Computed values

Calculations on orthorhombic barium cadmium plutonium sulfide Ba2CdPuS5 (No. 36) with r²SCAN+rVV10 yield a cell volume (Z = 4) of 955.1 Å³.
With rSCAN, we obtain for CdMnTe2 (R3m) (remark: not the ground state) a volume of the unit cell (hexagonal axes, Z = 3) of 404.7 Å³.
With r2SCAN, we obtain for orthorhombic copper bismuth telluride Cu3BiTe4 (No. 42) a volume of the unit cell (Z = 4) of 916.5 Å³ and a volume per atom of 28.64 Å³.
Calculations on tetragonal Cs3TeO4F (No. 140) with r2SCAN yield a unit-cell volume of 857.1 Å³ and a number of formula units Z of 4.